According to r²SCAN+rVV10 with HSE06 band edges, Al on Zn's site in MgZn2Te3 (space group Cc) (site 4a at 0.0 0.42 -0.0, in the growth that favours it most) has a formation energy with Fermi level at valence band top (charge +1) of -1.09 eV and a formation energy with Fermi level at valence band top (charge -1) of 3.45 eV. At the r²SCAN with HSE06 band edges level, Mg on Y's site in YSi3N5 (space group P212121) (in the growth that favours it most) (remark: further charges may be stable) shows a formation energy with Fermi level at valence band top (charge 0) of 2.82 eV and a formation energy with Fermi level at valence band top (charge -1) of 4.10 eV.